First-principles data

tetragonal As2 Ba1 Si2 (P4_2mc, no. 105) was studied in r²SCAN+rVV10, where its vibrational contribution to the entropy at 50 K equals 20.5 J/(mol K), its vibrational contribution to the entropy at 100 K equals 58.0 J/(mol K), its vibrational contribution to the entropy at 200 K equals 118.0 J/(mol K), its vibrational contribution to the entropy at 298 K equals 161.0 J/(mol K), its vibrational contribution to the entropy at 600 K equals 243.0 J/(mol K) and its vibrational contribution to the entropy at 1000 K equals 305.5 J/(mol K).
Ti2Rh3Pd3 (Pmmm) was studied in r²SCAN, where its ΔE_hull equals 42 meV/atom, its E_coh equals 5.37 eV/atom, its density of states at the Fermi energy equals 0.90 per eV per atom, its bare linear specific-heat coefficient γb equals 17.04 mJ/(mol K²) and its mass density equals 10.49 g/cc.
cubic Ge6 Hf4 Ni7 (Im-3m, no. 229) was studied in r²SCAN, where its ΔE_hull equals 68 meV/atom, its E_coh equals 5.36 eV/atom, its density of states at the Fermi energy equals 0.71 per eV per atom, its bare linear specific-heat coefficient γb equals 28.6 mJ/(mol K²), its mass density equals 10.71 g/cc and its DFT+SOC formation energy equals -0.577 eV/atom.
cubic Ga1 Hf3 (Pm-3n, no. 223) was studied in GGA-PBEsol, where its frequency of the lowest Γ-point optical mode (negative values denote imaginary frequencies) equals 89.40 cm-1, its average linear CTE at 300 K equals 9.485 ppm/°C, its Grüneisen parameter at 300 K equals 1.616, its constant-pressure heat capacity at 300 K equals 100.68 J/(mol K) and its standard entropy at 298.15 K equals 166.80 J/(mol K).
Within PBEsol+DMFT, a (110) film of Co4Cu (about 12 Å thick ({210} on the underlying cubic axes)) is found to have a Sommerfeld coefficient γ of 112.00 mJ/(mol K²).
CaCo3CuB (P6/mmm) was studied in PBEsol+DMFT, where its Sommerfeld coefficient γ equals 43.260 mJ/(mol K²).
tetragonal In2 Ti3 Zn1 (P4/mmm, no. 123) was studied in PBEsol+DMFT, where its Sommerfeld coefficient γ equals 22.866 mJ/(mol K²).
Within PET-MAD, harmonic, on a structure that the potential relaxed and DFT didn't, hexagonal Cu3 O6 Y1 (P6_3mc, no. 186) is found to have an ω_upper/ω_lower of the lowest phonon gap (MLIP, 1 if none) of 1.02, a ZPE (MLIP) of 68.7 meV/atom and a vibrational entropy at 298 K from a machine-learning potential of 186 J/(mol K).
monoclinic Bi2 Co3 Se2 (C2/m, no. 12) was studied in r²SCAN+rVV10, where its ΔE_hull equals 133 meV/atom, its E_coh equals 3.71 eV/atom, its density of states at the Fermi energy equals 0.43 per eV per atom, its bare linear specific-heat coefficient γb equals 7.21 mJ/(mol K²), its mass density equals 8.95 g/cc and its DFT+SOC formation energy equals -0.043 eV/atom.
orthorhombic Ge1 Ta1 V1 (Pnma, no. 62) was studied in PBEsol+DMFT, where its Sommerfeld coefficient γ equals 4.014 mJ/(mol K²).
Within r²SCAN, rhombohedral Ba2 Cu1 F1 O2 (R-3m, no. 166) is found to have a heat capacity Cv at 50 K of 51.0 J/(mol K), a heat capacity Cv at 100 K of 88.8 J/(mol K), a heat capacity Cv at 200 K of 120.6 J/(mol K), a heat capacity Cv at 298 K of 133.2 J/(mol K), a heat capacity Cv at 600 K of 144.6 J/(mol K) and a heat capacity Cv at 1000 K of 147.6 J/(mol K).
cubic Cs1 I1 (Fm-3m, no. 225) was studied in GGA-PBEsol, where its average linear CTE at 300 K equals 40.58 ppm/°C, its constant-pressure heat capacity at 300 K equals 52.64 J/(mol K) and its standard entropy at 298.15 K equals 126.20 J/(mol K). In the lab, Cs1 I1 (CsCl type, Pm-3m) shows a heat capacity of 51.52 J/(mol K). In the lab, Cs1 I1 (Pm-3m) shows a linear thermal expansion coefficient of 48.6 10⁻⁶/K (traces of 0.01% Na, 0.05% Rb) and a standard entropy of 30 cal/(mol K) (298.15 K).
Within r²SCAN, orthorhombic Cu1 Se2 Zn1 (Pmn2_1, no. 31) is found to have a ΔE_hull of 47 meV/atom, an E_coh of 3.09 eV/atom, a density of states at the Fermi energy of 0.63 per eV per atom, a bare linear specific-heat coefficient γb of 5.92 mJ/(mol K²) and a mass density of 5.56 g/cc.
Within r²SCAN+rVV10, quasi-harmonic to first order, at constant pressure, with the electrons' part, if any, tetragonal Al30 Cd1 Sb32 Si1 (P-42m, no. 111) is found to have a CP (r²SCAN, T = 300 K) of 1466 J/(mol K).
Within r²SCAN, cubic Al1 Co1 Hf1 Pd1 (F-43m, no. 216) is found to have a ΔE_hull of 33 meV/atom, an E_coh of 5.36 eV/atom, a density of states at the Fermi energy of 0.35 per eV per atom, a bare linear specific-heat coefficient γb of 3.28 mJ/(mol K²), a mass density of 10.11 g/cc and a DFT+SOC formation energy of -0.663 eV/atom.
The (001) surface of CoGaGe (P4/nmm) (10.9 Å film) was studied in PBEsol+DMFT, where its Sommerfeld coefficient γ equals 12.294 mJ/(mol K²).
Within r²SCAN, tetragonal Co1 Fe2 Zr3 (P4/mmm, no. 123) is found to have a ΔE_hull of 80 meV/atom, an E_coh of 5.31 eV/atom, a density of states at the Fermi energy of 0.76 per eV per atom, a bare linear specific-heat coefficient γb of 10.68 mJ/(mol K²) and a mass density of 7.47 g/cc.
orthorhombic Ba1 S2 Se1 Ti1 (C222_1, no. 20) was studied in r²SCAN, where its ΔE_hull equals 9 meV/atom, its E_coh equals 4.91 eV/atom, its density of states at the Fermi energy equals 0.012 per eV per atom, its bare linear specific-heat coefficient γb equals 0.15 mJ/(mol K²) and its mass density equals 4.47 g/cc.
Y4N2S3 (C2/m) was studied in r²SCAN, where its heat capacity Cv at 50 K equals 36.9 J/(mol K), its heat capacity Cv at 100 K equals 101.7 J/(mol K), its heat capacity Cv at 200 K equals 167.4 J/(mol K), its heat capacity Cv at 298 K equals 193.5 J/(mol K), its heat capacity Cv at 600 K equals 215.1 J/(mol K) and its heat capacity Cv at 1000 K equals 221.4 J/(mol K).
orthorhombic Al2 Au1 Sc1 (Cmcm, no. 63) was studied in r²SCAN, where its ΔE_hull equals 5 meV/atom, its E_coh equals 4.33 eV/atom, its density of states at the Fermi energy equals 0.32 per eV per atom, its bare linear specific-heat coefficient γb equals 2.96 mJ/(mol K²), its mass density equals 6.90 g/cc and its DFT+SOC formation energy equals -0.697 eV/atom.
Sm2NiMnO6 (P21/c) was studied in r²SCAN+U, where its heat capacity Cv at 50 K equals 27 J/(mol K), its heat capacity Cv at 100 K equals 76 J/(mol K), its heat capacity Cv at 200 K equals 154 J/(mol K), its heat capacity Cv at 298 K equals 194 J/(mol K), its heat capacity Cv at 600 K equals 233 J/(mol K) and its heat capacity Cv at 1000 K equals 243 J/(mol K).
Within r²SCAN, tetragonal N3 Ti1 Zr2 (I4/mmm, no. 139) is found to have a ΔE_hull of 64 meV/atom, an E_coh of 6.96 eV/atom, a density of states at the Fermi energy of 0.38 per eV per atom, a bare linear specific-heat coefficient γb of 5.28 mJ/(mol K²) and a mass density of 6.65 g/cc.
EuSn(AsO4)2 (C2/m) was studied in r²SCAN, where its ΔE_hull equals 59 meV/atom, its E_coh equals 4.70 eV/atom, its density of states at the Fermi energy equals 0.32 per eV per atom, its bare linear specific-heat coefficient γb equals 9.0 mJ/(mol K²), its mass density equals 5.33 g/cc and its DFT+SOC formation energy equals -1.875 eV/atom.
orthorhombic Ag2 Ge1 Te4 Tl2 (Fmm2, no. 42) was studied in r²SCAN+rVV10, harmonic, where its highest phonon frequency calculated with r2SCAN equals 226 cm-1, its vibrational entropy S_vib at 298 K (r2SCAN) equals 486.9 J/(mol K), its phonon ω_min (r2SCAN, negative if imaginary, else 0) equals 0 cm-1, its average vibrational frequency of Te (r2SCAN) equals 91 cm-1 and its ⟨F⟩_Te (r²SCAN) equals 82 N/m.